Computed values

Compound; Space group; Functional; Conventional cell volume [Å³]; Number of atoms in the cell
orthorhombic Zr₃Pd₄Si₄; Immm, #71; MACE-MPA-0 (machine-learned potential); 358.8; 22